{"formula": "Pt2Au", "sg": "P-3m1", "xc": "r2SCAN", "unit cell volume [Å³]": 47.87, "number of formula units Z": 1}